| crystal | symmetry | functional | cell volume V (6 atoms) [Å³] |
|---|---|---|---|
| Sc2S | #129 | DFT-r2SCAN | 123.0 |